Simulation summary

Formula & Symmetry & Theory & Cell volume V (Z = 1) [Å³] \\
\hline
CsRh8Zn2Ga2As3 & P4/mmm & r²SCAN & 274.7 \\